formula  space group  method  compression modulus [GPa]
KNaNdTaO5  P4/nmm, No. 129  DFT-r2SCAN  84